- HgCdIn4Se8 in F-43m, cubic, temperature: 600, bands: hse06, carriers: holes, doping: 19: AMSET without the carriers' screening of phonons (r2SCAN's bands fitted to HSE06's, with spin-orbit coupling) mobility of holes at 600 K by AMSET 3 cm²/(V s), mobility of holes at 600 K by AMSET along the second-best axis 3 cm²/(V s), share of polar phonons in the pure crystal's scattering of holes at 600 K 94 %, rate at which polar phonons scatter holes in the pure crystal at 600 K 302.0 per ps, mobility with 10¹⁹ holes per cm³ at 600 K by AMSET 3 cm²/(V s), conductivity with 10¹⁹ holes per cm³ at 600 K by AMSET 5 S/cm
- Sr5Bi2O2 in P4/mmm, tetragonal: AMSET without the carriers' screening of phonons (r2SCAN's bands fitted to HSE06's, with spin-orbit coupling) mobility of holes at 600 K by AMSET 44 cm²/(V s), peak power factor with holes at 600 K by AMSET 4.8 μW/(cm K²), Seebeck coefficient with 10¹⁹ holes per cm³ at 600 K by AMSET 222 μV/K, peak figure of merit with holes at 600 K for an assumed lattice 0.20, mobility of holes at 600 K by AMSET along the second-best axis 57 cm²/(V s), rate at which polar phonons scatter holes in the pure crystal at 600 K 171.1 per ps